Q: What does PBEsol give for SrCaNI (P-6m2, No. 187)?
A: The longitudinal speed of sound in a polycrystal is 4.458 km/s, the transverse speed of sound in a polycrystal is 2.578 km/s and the elastic Debye temperature is 295.1 K.